DFT results

r2SCAN run on RbNaLi6Si2O8 (space group C2/m) (remark: has imaginary modes) finished: lowest phonon frequency ω_min (imaginary shown as negative) = -32 cm-1, maximum phonon wavenumber = 1005 cm-1, zone-center wavenumber νLO of the highest longitudinal mode = 1005 cm-1
r2SCAN run on FeGeOTe (space group P2_12_12_1) (remark: has imaginary modes) finished: lowest phonon frequency ω_min (imaginary shown as negative) = -45 cm-1